First-principles data

Formula  Symmetry  Functional  Result
La8PdSn2  C2/m  PBEsol  cell volume (22 atoms) 667.5 Å³
VSnS4  I-4  PET-OMat-S (machine-learned potential)  cell volume 340.5 Å³; number of atoms in the cell 12; volume per atom 28.37 Å³
orthorhombic ZrNi<sub>5</sub>Zn<sub>7</sub>  No. 44  r2SCAN  cell volume (Z = 2) 339.6 Å³
orthorhombic CaRh<sub>2</sub>Ga<sub>3</sub>  No. 63  r2SCAN  cell volume (24 atoms) 427.4 Å³